(211)-oriented cubic Al₄Rh₃Ru surface (Im3̄m, #229)
functional: r²SCAN
surface energy: 2.66 J/m²

monoclinic K₄P₄S₁₂Si (C2/c, #15)
functional: r²SCAN+rVV10
energy above hull: 0.0 meV/atom
cohesive energy: 3.68 eV/atom
density: 2.17 g/cm³

monoclinic CoNi₂ (C2/m, #12), under uniaxial strain of -3% in the [010] direction
functional: GGA-PBEsol
density of states within about 0.2 eV of the Fermi level: 1.066 states/eV per atom
spin polarisation near the Fermi level: -71.10 %
largest spin moment on one atom: 1.653 μB
energy relative to the unstrained cell: 5.792 meV/atom
uniaxial stress, positive in tension: -5.692 GPa

monoclinic Ge₂MoS₇ (P2₁/m, #11)
functional: r²SCAN+rVV10
volume: 19.7 Å³ per atom